Calculated properties

Compound; Symmetry; Theory; Remark; Formation enthalpy [eV per atom]
Pb2ZnNSb; P21/m; r2SCAN; doubtful: it includes the strain energy of another functional's geometry; 0.2
ZrNbP; Pnma; r2SCAN; -; -1.2
orthorhombic Co3AgCu4; Pmm2; LDA; doubtful: it includes the strain energy of another functional's geometry; 0.2
tetragonal PdPt4Ag4; I4/mmm; LDA; doubtful: it includes the strain energy of another functional's geometry; 0.0